Compound; Symmetry; Method; Result
CuInW2O8; C2/c; DFT (r2SCAN); "11 component of the elastic stiffness tensor in Voigt notation 204 GPa; 12 component of the elastic stiffness tensor in Voigt notation 91.5 GPa; 13 component of the elastic stiffness tensor in Voigt notation 114 GPa; 22 component of the elastic stiffness tensor in Voigt notation 169 GPa; 23 component of the elastic stiffness tensor in Voigt notation 104 GPa; 33 component of the elastic stiffness tensor in Voigt notation 276 GPa"
PbC12N4H10Cl2; P-1; r2SCAN+rVV10; "24 component of the elastic stiffness tensor in Voigt notation -24.6 GPa; 25 component of the elastic stiffness tensor in Voigt notation 8.9 GPa; 26 component of the elastic stiffness tensor in Voigt notation -1.5 GPa; 34 component of the elastic stiffness tensor in Voigt notation -12.0 GPa; 35 component of the elastic stiffness tensor in Voigt notation 3.6 GPa; 36 component of the elastic stiffness tensor in Voigt notation -3.8 GPa"
CaMg2Ga4; C2/c; DFT (r2SCAN); 46 component of the elastic stiffness tensor in Voigt notation -0.7 GPa
MgZrNi4; F-43m; DFT (r2SCAN); "11 component of the elastic stiffness tensor in Voigt notation 244 GPa; 12 component of the elastic stiffness tensor in Voigt notation 128 GPa; 44 component of the elastic stiffness tensor in Voigt notation 94.0 GPa"
V2FeGe; Ama2; DFT (r2SCAN); "11 component of the elastic stiffness tensor in Voigt notation 327 GPa; 12 component of the elastic stiffness tensor in Voigt notation 82.9 GPa; 13 component of the elastic stiffness tensor in Voigt notation 91.6 GPa; 22 component of the elastic stiffness tensor in Voigt notation 289 GPa; 23 component of the elastic stiffness tensor in Voigt notation 142 GPa; 33 component of the elastic stiffness tensor in Voigt notation 298 GPa"
Mg4Pd2Sn5; P2/m; DFT (r2SCAN); "11 component of the elastic stiffness tensor in Voigt notation 90.4 GPa; 12 component of the elastic stiffness tensor in Voigt notation 46.7 GPa; 13 component of the elastic stiffness tensor in Voigt notation 51.5 GPa; 22 component of the elastic stiffness tensor in Voigt notation 70.3 GPa; 23 component of the elastic stiffness tensor in Voigt notation 51.8 GPa; 33 component of the elastic stiffness tensor in Voigt notation 88.4 GPa"
Ba2LaMoO6; C2/m; r2SCAN+U; "11 component of the elastic stiffness tensor in Voigt notation 207 GPa; 12 component of the elastic stiffness tensor in Voigt notation 74.1 GPa; 13 component of the elastic stiffness tensor in Voigt notation 103 GPa; 22 component of the elastic stiffness tensor in Voigt notation 200 GPa; 23 component of the elastic stiffness tensor in Voigt notation 100 GPa; 33 component of the elastic stiffness tensor in Voigt notation 195 GPa"
CaCr(CO3)2; P-1; r2SCAN+U; "44 component of the elastic stiffness tensor in Voigt notation 35.0 GPa; 55 component of the elastic stiffness tensor in Voigt notation 41.3 GPa; 66 component of the elastic stiffness tensor in Voigt notation 53.6 GPa; 14 component of the elastic stiffness tensor in Voigt notation -28.6 GPa; 15 component of the elastic stiffness tensor in Voigt notation 15.0 GPa; 16 component of the elastic stiffness tensor in Voigt notation -15.6 GPa"
Y3Cu4Sn2Si2; Immm; DFT (r2SCAN); "44 component of the elastic stiffness tensor in Voigt notation 56.8 GPa; 55 component of the elastic stiffness tensor in Voigt notation 71.8 GPa; 66 component of the elastic stiffness tensor in Voigt notation 79.4 GPa"
Sc3ZrRh; C2/m; DFT (r2SCAN); "44 component of the elastic stiffness tensor in Voigt notation 45.3 GPa; 55 component of the elastic stiffness tensor in Voigt notation 42.1 GPa; 66 component of the elastic stiffness tensor in Voigt notation 35.9 GPa; 15 component of the elastic stiffness tensor in Voigt notation -4.6 GPa; 25 component of the elastic stiffness tensor in Voigt notation -7.4 GPa; 35 component of the elastic stiffness tensor in Voigt notation 9.3 GPa"
CoSeO4·5H2O; P-1; r2SCAN+U+rVV10; "24 component of the elastic stiffness tensor in Voigt notation 1.1 GPa; 25 component of the elastic stiffness tensor in Voigt notation -4.5 GPa; 26 component of the elastic stiffness tensor in Voigt notation -5.0 GPa; 34 component of the elastic stiffness tensor in Voigt notation -5.6 GPa; 35 component of the elastic stiffness tensor in Voigt notation -3.7 GPa; 36 component of the elastic stiffness tensor in Voigt notation -1.7 GPa"
C10H6CoN6NaO8; P-1; r2SCAN+rVV10; "24 component of the elastic stiffness tensor in Voigt notation 10.2 GPa; 25 component of the elastic stiffness tensor in Voigt notation -6.5 GPa; 26 component of the elastic stiffness tensor in Voigt notation 0.8 GPa; 34 component of the elastic stiffness tensor in Voigt notation 14.2 GPa; 35 component of the elastic stiffness tensor in Voigt notation -12.9 GPa; 36 component of the elastic stiffness tensor in Voigt notation -9.2 GPa"
kesterite-type Cu2ZnSiSe4; -; DFT (r2SCAN); 16 component of the elastic stiffness tensor in Voigt notation -0.6 GPa
Sr2Cu3AgGe4; P-4m2; DFT (r2SCAN); "11 component of the elastic stiffness tensor in Voigt notation 122 GPa; 12 component of the elastic stiffness tensor in Voigt notation 41.5 GPa; 13 component of the elastic stiffness tensor in Voigt notation 61.0 GPa; 33 component of the elastic stiffness tensor in Voigt notation 124 GPa; 44 component of the elastic stiffness tensor in Voigt notation 41.7 GPa; 66 component of the elastic stiffness tensor in Voigt notation 33.0 GPa"
HfVFe4; F-43m; DFT (r2SCAN); "11 component of the elastic stiffness tensor in Voigt notation 224 GPa; 12 component of the elastic stiffness tensor in Voigt notation 112 GPa; 44 component of the elastic stiffness tensor in Voigt notation 101 GPa"
Y2(SO4)3; C2/c; DFT (r2SCAN); "44 component of the elastic stiffness tensor in Voigt notation 23.8 GPa; 55 component of the elastic stiffness tensor in Voigt notation 35.1 GPa; 66 component of the elastic stiffness tensor in Voigt notation 32.3 GPa; 15 component of the elastic stiffness tensor in Voigt notation 17.4 GPa; 25 component of the elastic stiffness tensor in Voigt notation 10.6 GPa; 35 component of the elastic stiffness tensor in Voigt notation 8.1 GPa"
C22H16F6O2S2; P-1; r2SCAN+rVV10; "45 component of the elastic stiffness tensor in Voigt notation -1.5 GPa; 46 component of the elastic stiffness tensor in Voigt notation -1.0 GPa; 56 component of the elastic stiffness tensor in Voigt notation 3.2 GPa"
Ga2Al2GeO8; C2/m; DFT (r2SCAN); "44 component of the elastic stiffness tensor in Voigt notation 94.4 GPa; 55 component of the elastic stiffness tensor in Voigt notation 87.1 GPa; 66 component of the elastic stiffness tensor in Voigt notation 116 GPa; 15 component of the elastic stiffness tensor in Voigt notation -36.8 GPa; 25 component of the elastic stiffness tensor in Voigt notation -16.7 GPa; 35 component of the elastic stiffness tensor in Voigt notation -21.8 GPa"
ZrIrSi2; Cmcm; DFT (r2SCAN); "11 component of the elastic stiffness tensor in Voigt notation 176 GPa; 12 component of the elastic stiffness tensor in Voigt notation 146 GPa; 13 component of the elastic stiffness tensor in Voigt notation 156 GPa; 22 component of the elastic stiffness tensor in Voigt notation 284 GPa; 23 component of the elastic stiffness tensor in Voigt notation 178 GPa; 33 component of the elastic stiffness tensor in Voigt notation 232 GPa"
HfTi4Ir; C2/m; DFT (r2SCAN); "44 component of the elastic stiffness tensor in Voigt notation 72.3 GPa; 55 component of the elastic stiffness tensor in Voigt notation 76.3 GPa; 66 component of the elastic stiffness tensor in Voigt notation 75.0 GPa; 15 component of the elastic stiffness tensor in Voigt notation 11.1 GPa; 25 component of the elastic stiffness tensor in Voigt notation -8.1 GPa; 35 component of the elastic stiffness tensor in Voigt notation -17.4 GPa"
Ba2Sr2Fe4O11; Cmmm; r2SCAN+U; "11 component of the elastic stiffness tensor in Voigt notation 233 GPa; 12 component of the elastic stiffness tensor in Voigt notation 82.7 GPa; 13 component of the elastic stiffness tensor in Voigt notation 107 GPa; 22 component of the elastic stiffness tensor in Voigt notation 222 GPa; 23 component of the elastic stiffness tensor in Voigt notation 83.1 GPa; 33 component of the elastic stiffness tensor in Voigt notation 245 GPa"
NaBrF4; I4/mcm; DFT (r2SCAN); "11 component of the elastic stiffness tensor in Voigt notation 44.2 GPa; 12 component of the elastic stiffness tensor in Voigt notation 30.5 GPa; 13 component of the elastic stiffness tensor in Voigt notation 22.5 GPa; 33 component of the elastic stiffness tensor in Voigt notation 67.2 GPa; 44 component of the elastic stiffness tensor in Voigt notation 21.0 GPa; 66 component of the elastic stiffness tensor in Voigt notation 25.7 GPa"
Sr4In3; R-3; DFT (r2SCAN); 15 component of the elastic stiffness tensor in Voigt notation 4.9 GPa
Zr2B; R-3m; DFT (r2SCAN); "11 component of the elastic stiffness tensor in Voigt notation 270 GPa; 12 component of the elastic stiffness tensor in Voigt notation 57.6 GPa; 13 component of the elastic stiffness tensor in Voigt notation 64.8 GPa; 33 component of the elastic stiffness tensor in Voigt notation 215 GPa; 44 component of the elastic stiffness tensor in Voigt notation 36.7 GPa; 14 component of the elastic stiffness tensor in Voigt notation 14.6 GPa"